Ce₂BiN in P4/nmm by r2SCAN+rVV10 -> states at the Fermi level per eV per atom of its element (Ce 5d) 0.10, states at the Fermi level per eV per atom of its element (Ce 4f) 1.08, states at the Fermi level per eV per atom of its element (Bi 6s) 0.001, states at the Fermi level per eV per atom of its element (Bi 6p) 0.027, states at the Fermi level per eV per atom of its element (N 2p) 0.011
Ta₃AsSe₃ in P6₃/m by r²SCAN -> states at the Fermi level per eV per atom of its element (Ta 5d) 0.64, states at the Fermi level per eV per atom of its element (As 4s) 0.004, states at the Fermi level per eV per atom of its element (As 4p) 0.14, states at the Fermi level per eV per atom of its element (Se 4p) 0.10
SrLaAu2 in Amm2 by r²SCAN -> states at the Fermi level per eV per atom of its element (Sr 4d) 0.54, states at the Fermi level per eV per atom of its element (La 5d) 1.14, states at the Fermi level per eV per atom of its element (La 4f) 0.13, states at the Fermi level per eV per atom of its element (Au 5d) 0.041
Ti₃VIr₂ in P3̄m1 by r²SCAN -> states at the Fermi level per eV per atom of its element (Ti 3d) 0.60, states at the Fermi level per eV per atom of its element (V 3d) 1.18, states at the Fermi level per eV per atom of its element (Ir 5d) 0.13
SrRhCu₂Ga₄ in R3̄m by r²SCAN -> states at the Fermi level per eV per atom of its element (Sr 4d) 0.26, states at the Fermi level per eV per atom of its element (Rh 4d) 0.51, states at the Fermi level per eV per atom of its element (Cu 3d) 0.11, states at the Fermi level per eV per atom of its element (Ga 4s) 0.043, states at the Fermi level per eV per atom of its element (Ga 4p) 0.30
NiInSb in F4̄3m by r²SCAN -> states at the Fermi level per eV per atom of its element (Ni 3d) 0.43, states at the Fermi level per eV per atom of its element (In 5s) 0.14, states at the Fermi level per eV per atom of its element (In 5p) 0.11, states at the Fermi level per eV per atom of its element (Sb 5s) 0.059, states at the Fermi level per eV per atom of its element (Sb 5p) 0.23
Mg₂Rh₂Zn in P4/mbm by r²SCAN -> states at the Fermi level per eV per atom of its element (Rh 4d) 0.65, states at the Fermi level per eV per atom of its element (Zn 3d) 0.020
Hf₆FeIn₂ in P6̄2m by r²SCAN -> states at the Fermi level per eV per atom of its element (Hf 5d) 0.97, states at the Fermi level per eV per atom of its element (Fe 3d) 0.55, states at the Fermi level per eV per atom of its element (In 5s) 0.018, states at the Fermi level per eV per atom of its element (In 5p) 0.22
Rb2NaNiBr6 in R-3m by r2SCAN+U+rVV10 -> states at the Fermi level per eV per atom of its element (Ni 3d) 0.18, states at the Fermi level per eV per atom of its element (Br 4p) 0.85
Y₂Ir₂Al₃ in C2/m by r²SCAN -> states at the Fermi level per eV per atom of its element (Y 4d) 0.55, states at the Fermi level per eV per atom of its element (Ir 5d) 0.27, states at the Fermi level per eV per atom of its element (Al 3p) 0.36
TiIr in Amm2 by r²SCAN -> states at the Fermi level per eV per atom of its element (Ti 3d) 1.04, states at the Fermi level per eV per atom of its element (Ir 5d) 0.39
Sr₆FeIr₂O₁₂ in C2/m by r2SCAN+U -> states at the Fermi level per eV per atom of its element (Sr 4d) 0.010, states at the Fermi level per eV per atom of its element (Fe 3d) 0.090, states at the Fermi level per eV per atom of its element (Ir 5d) 0.40, states at the Fermi level per eV per atom of its element (O 2p) 0.043